[r²SCAN+rVV10] rhombohedral C8H24As6BiN2RbS12 (R-3): mean phonon frequency (S) = 217 cm-1